Calculated properties

Q: What does r2SCAN meta-GGA give for V2FeRh (space group P4/mmm)?
A: The stiffness matrix element C11 is 251 GPa, the stiffness matrix element C12 is 90.2 GPa, the stiffness matrix element C13 is 141 GPa, the stiffness matrix element C33 is 249 GPa, the stiffness matrix element C44 is 105 GPa and the stiffness matrix element C66 is 88.5 GPa.

Q: What does r2SCAN+rVV10 give for Ga2Te2Se (space group Cc)?
A: The stiffness matrix element C46 is 1.3 GPa.

Task: estimate the r2SCAN+U result for Ag2VO(P2O7) (space group P21/c).
Answer: stiffness matrix element C46 1.2 GPa

Task: estimate the r2SCAN+rVV10 result for Ag2HgGeTeSe3 (space group Cm).
Answer: stiffness matrix element C11 71.4 GPa, stiffness matrix element C12 23.2 GPa, stiffness matrix element C13 38.7 GPa, stiffness matrix element C22 50.2 GPa, stiffness matrix element C23 27.9 GPa and stiffness matrix element C33 47.9 GPa

Task: estimate the r2SCAN meta-GGA result for Ce2Te4O11Cl2 (space group P-1).
Answer: stiffness matrix element C11 75.9 GPa, stiffness matrix element C12 17.6 GPa, stiffness matrix element C13 25.9 GPa, stiffness matrix element C22 23.4 GPa, stiffness matrix element C23 15.7 GPa and stiffness matrix element C33 83.8 GPa

Q: What does r2SCAN meta-GGA give for Y5GeSe4 (space group Immm)?
A: The stiffness matrix element C44 is 31.0 GPa, the stiffness matrix element C55 is 81.5 GPa and the stiffness matrix element C66 is 31.8 GPa.

Task: estimate the r2SCAN meta-GGA result for LaPdZnGe2 (space group I-4m2).
Answer: stiffness matrix element C11 169 GPa, stiffness matrix element C12 57.4 GPa, stiffness matrix element C13 73.0 GPa, stiffness matrix element C33 164 GPa and stiffness matrix element C66 42.0 GPa

Q: What does r2SCAN meta-GGA give for Ti3Co2Pt (space group P4/mmm)?
A: The stiffness matrix element C11 is 233 GPa, the stiffness matrix element C12 is 149 GPa, the stiffness matrix element C13 is 135 GPa, the stiffness matrix element C33 is 259 GPa, the stiffness matrix element C44 is 80.0 GPa and the stiffness matrix element C66 is 76.3 GPa.

Q: What does r2SCAN meta-GGA give for Pd4AuTe (space group Cmmm)?
A: The stiffness matrix element C44 is 23.9 GPa, the stiffness matrix element C55 is 1.8 GPa and the stiffness matrix element C66 is 33.5 GPa.

Task: estimate the r2SCAN meta-GGA result for MnSi4P4 (space group P1).
Answer: stiffness matrix element C11 203 GPa, stiffness matrix element C12 50.9 GPa, stiffness matrix element C13 81.0 GPa, stiffness matrix element C22 233 GPa, stiffness matrix element C23 48.1 GPa and stiffness matrix element C33 213 GPa

Task: estimate the r2SCAN+U result for Ni3Fe(PO4)4 (space group Pm).
Answer: stiffness matrix element C46 2.6 GPa

Task: estimate the r2SCAN+U result for TlMnZrF7 (space group Cmcm).
Answer: stiffness matrix element C44 17.8 GPa, stiffness matrix element C55 15.9 GPa and stiffness matrix element C66 22.8 GPa

Q: What does r2SCAN meta-GGA give for RhBiAs (space group P21/c)?
A: The stiffness matrix element C11 is 203 GPa, the stiffness matrix element C12 is 71.3 GPa, the stiffness matrix element C13 is 66.9 GPa, the stiffness matrix element C22 is 244 GPa, the stiffness matrix element C23 is 61.4 GPa and the stiffness matrix element C33 is 203 GPa.

Q: What does r2SCAN meta-GGA give for NaAgV2O4F4 (space group P2/c)?
A: The stiffness matrix element C46 is 7.9 GPa.

Task: estimate the r2SCAN+rVV10 result for GaSeF (space group Pnnm).
Answer: stiffness matrix element C44 17.5 GPa, stiffness matrix element C55 38.0 GPa and stiffness matrix element C66 17.4 GPa

Q: What does r2SCAN+rVV10 give for C3H12BN (trimethylamine borane) (space group P21/c)?
A: The stiffness matrix element C46 is -1.4 GPa.

Task: estimate the r2SCAN meta-GGA result for La3Pd4Al7 (space group C2/m).
Answer: stiffness matrix element C44 51.5 GPa, stiffness matrix element C55 26.8 GPa, stiffness matrix element C66 30.2 GPa, stiffness matrix element C15 -3.4 GPa, stiffness matrix element C25 -6.1 GPa and stiffness matrix element C35 5.2 GPa

Q: What does r2SCAN+U give for Ba2YFeO5 (space group P21/c)?
A: The stiffness matrix element C46 is 1.1 GPa.

Q: What does r2SCAN meta-GGA give for BiO2 (bismuth tetroxide) (space group C2/c)?
A: The stiffness matrix element C11 is 193 GPa, the stiffness matrix element C12 is 56.4 GPa, the stiffness matrix element C13 is 54.9 GPa, the stiffness matrix element C22 is 152 GPa, the stiffness matrix element C23 is 59.0 GPa and the stiffness matrix element C33 is 114 GPa.

Task: estimate the r2SCAN meta-GGA result for BaAlIrO6 (space group P312) (remark: elastically unstable).
Answer: stiffness matrix element C11 180 GPa, stiffness matrix element C12 111 GPa, stiffness matrix element C13 55.4 GPa, stiffness matrix element C33 116 GPa, stiffness matrix element C44 24.0 GPa and stiffness matrix element C15 -30.6 GPa

Task: estimate the r2SCAN meta-GGA result for SmIrSi3 (space group I4mm).
Answer: stiffness matrix element C11 226 GPa, stiffness matrix element C12 77.7 GPa, stiffness matrix element C13 94.6 GPa, stiffness matrix element C33 251 GPa, stiffness matrix element C44 69.9 GPa and stiffness matrix element C66 59.8 GPa

Task: estimate the r2SCAN meta-GGA result for Zr4FeN2 (space group Cmcm).
Answer: stiffness matrix element C44 94.3 GPa, stiffness matrix element C55 118 GPa and stiffness matrix element C66 120 GPa

Q: What does r2SCAN meta-GGA give for Na3P3O6N3H3·H2O (space group C2)?
A: The stiffness matrix element C44 is 22.2 GPa, the stiffness matrix element C55 is 18.9 GPa, the stiffness matrix element C66 is 18.8 GPa, the stiffness matrix element C15 is -3.1 GPa, the stiffness matrix element C25 is 3.6 GPa and the stiffness matrix element C35 is 4.7 GPa.

Q: What does r2SCAN meta-GGA give for ScNiPdPt (space group Pmmm)?
A: The stiffness matrix element C11 is 255 GPa, the stiffness matrix element C12 is 140 GPa, the stiffness matrix element C13 is 148 GPa, the stiffness matrix element C22 is 248 GPa, the stiffness matrix element C23 is 129 GPa and the stiffness matrix element C33 is 258 GPa.

Q: What does r2SCAN+rVV10 give for C5H4CuN2O4 (space group P21/c)?
A: The stiffness matrix element C11 is 59.0 GPa, the stiffness matrix element C12 is 35.0 GPa, the stiffness matrix element C13 is 12.1 GPa, the stiffness matrix element C22 is 53.1 GPa, the stiffness matrix element C23 is 14.7 GPa and the stiffness matrix element C33 is 36.1 GPa.

Q: What does r2SCAN meta-GGA give for LaZn2Ga4 (space group Cmmm)?
A: The stiffness matrix element C11 is 102 GPa, the stiffness matrix element C12 is 57.9 GPa, the stiffness matrix element C13 is 53.5 GPa, the stiffness matrix element C22 is 126 GPa, the stiffness matrix element C23 is 60.5 GPa and the stiffness matrix element C33 is 94.3 GPa.

Task: estimate the r2SCAN meta-GGA result for Zn4Se3S (space group P-43m).
Answer: stiffness matrix element C11 93.9 GPa, stiffness matrix element C12 55.1 GPa and stiffness matrix element C44 43.2 GPa

Q: What does r2SCAN meta-GGA give for Ti3TaCo2 (space group P4/mmm)?
A: The stiffness matrix element C11 is 274 GPa, the stiffness matrix element C12 is 86.7 GPa, the stiffness matrix element C13 is 125 GPa, the stiffness matrix element C33 is 211 GPa, the stiffness matrix element C44 is 93.2 GPa and the stiffness matrix element C66 is 55.5 GPa.

Q: What does r2SCAN meta-GGA give for fergusonite-type europium orthoniobate?
A: The stiffness matrix element C46 is 0.3 GPa.

Task: estimate the r2SCAN meta-GGA result for Pr2SnS5 (space group Pbam).
Answer: stiffness matrix element C44 56.6 GPa, stiffness matrix element C55 49.8 GPa and stiffness matrix element C66 18.7 GPa

Task: estimate the r2SCAN meta-GGA result for Mg17In12 (space group I-43m).
Answer: stiffness matrix element C11 68.3 GPa, stiffness matrix element C12 33.7 GPa and stiffness matrix element C44 7.5 GPa

Task: estimate the r2SCAN meta-GGA result for SrPtAu2In (space group Imm2).
Answer: stiffness matrix element C44 17.2 GPa, stiffness matrix element C55 22.7 GPa and stiffness matrix element C66 21.5 GPa